formula, space group, theory, result
Ti2V2CN, C2/m, GGA-PBEsol, unit cell volume (Z = 4) 275.1 Å³
Ga2AsSb, I-42d, DFT-LDA, unit cell volume 397.5 Å³; number of formula units Z 4
CoNiCu3, Imm2, GGA-PBEsol, cell volume (Z = 2) 109.5 Å³
Zr2MoHfSi4, "Pm, no. 6", DFT-LDA, unit cell volume (8 atoms) 127.9 Å³
Ir4BiAs3S4, R3, PET-OMAD-S (machine-learned potential), "unit cell volume (hexagonal axes, 36 atoms) 609.7 Å³"
Ba2NiWO6, "Fm-3m, no. 225", AM05, unit-cell volume 515.2 Å³; number of formula units Z 4; volume per atom 12.88 Å³
Li4MnTeO6, "C2, no. 5", PBE+U, volume of the unit cell (Z = 2) 241.7 Å³
ZrTi4Co, "P4/mmm, no. 123", r2SCAN+rVV10, cell volume V 100.2 Å³; number of atoms in the cell 6
GaAlN2, "Pmc21, no. 26", GGA-PBEsol, unit cell volume 87.44 Å³; number of formula units Z 2; volume per atom 10.93 Å³
Nb4Ta3Mo2, "P-3m1, no. 164", r²SCAN, volume of the unit cell (9 atoms) 156.5 Å³
Cu2InAlTeSe3, P1, r²SCAN, volume of the conventional unit cell 195.4 Å³; number of formula units Z 1
Hf3TiMo2C4N2, "C2, no. 5", GGA-PBEsol, conventional cell volume 263.0 Å³; number of formula units Z 2
CuCrSnSe4, "Imma, no. 74", r2SCAN+rVV10, volume of the conventional unit cell 609.8 Å³; number of formula units Z 4
NaCuCdGeS4, I-4, HSE06+D3, unit cell volume 338.9 Å³; number of atoms in the cell 16
NaTlMg6Se2S6, "Fm-3m, no. 225", r²SCAN, cell volume 1235 Å³; number of atoms in the cell 64
Ag4TeSe5, "I4/m, no. 87", GGA-PBEsol, volume of the unit cell 418.1 Å³; number of atoms in the cell 20
AgFe8Ga7Te8O48, P312, HSE, conventional cell volume 763.2 Å³; number of formula units Z 1
YAgTe2, "P-421m, no. 113", HSE06+D3, unit cell volume 221.9 Å³; number of atoms in the cell 8
Zn2Ga2S5, "P-3m1, no. 164", PET-OMAD-S+D3(BJ) (machine-learned potential), volume of the unit cell 164.4 Å³; number of atoms in the cell 9; volume per atom 18.27 Å³
NdTmO2Te, "I4mm, no. 107", r²SCAN, cell volume (10 atoms) 197.4 Å³; volume per atom 19.74 Å³
BaMg2O3, "Immm, no. 71", r²SCAN, cell volume (Z = 2) 158.6 Å³
InSbO3, "R3m, no. 160", r2SCAN+rVV10, "cell volume V (hexagonal axes, Z = 3) 232.9 Å³"
WRe3C2, "P3m1, no. 156", r²SCAN, conventional cell volume 70.44 Å³; number of formula units Z 1
KLiTe, "P4/nmm, no. 129", TPSS, conventional cell volume 184.3 Å³; number of atoms in the cell 6; volume per atom 30.71 Å³